First-principles data

Sb₂O(SO₄)₂ (P4₁2₁2) was studied in r²SCAN, where its E_hull equals 0.0 meV atom⁻¹, its atomisation energy per atom equals 4.22 eV per atom, its D_calc equals 3.90 g/cm³ and its E_form (SOC) equals -1.402 eV per atom.
CaWON₂ (P1) was studied in r²SCAN, where its E_hull equals 0.0 meV atom⁻¹, its atomisation energy per atom equals 6.09 eV per atom, its D_calc equals 7.33 g/cm³ and its E_form (SOC) equals -1.580 eV per atom.
Within r²SCAN, Hf₂ON₂ (P1) is found to have an E_hull of 5 meV atom⁻¹, an atomisation energy per atom of 7.49 eV per atom, a D_calc of 10.49 g/cm³ and an E_form (SOC) of -2.461 eV per atom.
Within r2SCAN+rVV10, C₉H₆OS (Pc) is found to have an E_hull of 196 meV atom⁻¹, an atomisation energy per atom of 5.32 eV per atom and a D_calc of 1.54 g/cm³.
Na₂V₃O₅(PO₄)₂ (Pccn) was studied in r2SCAN+U, where its E_hull equals 0.0 meV atom⁻¹ and its D_calc equals 3.06 g/cm³.
PaVI₆ (P-31m) was studied in r2SCAN+U+rVV10, where its E_hull equals 4 meV atom⁻¹, its D_calc equals 5.30 g/cm³ and its E_form (SOC) equals -0.973 eV per atom.
Ba₂Mg₇F₁₈ (P-1) was studied in r²SCAN, where its E_hull equals 0.0 meV atom⁻¹, its atomisation energy per atom equals 5.10 eV per atom and its D_calc equals 3.98 g/cm³.
SrFeBP₂O₈(OH)₂ (C2/c) was studied in r2SCAN+U, where its E_hull equals 0.0 meV atom⁻¹ and its D_calc equals 3.48 g/cm³.